VMo5Ge2 in #115 by PBEsol => cell volume V 116.0 Å³, number of formula units Z 1, volume per atom 14.50 Å³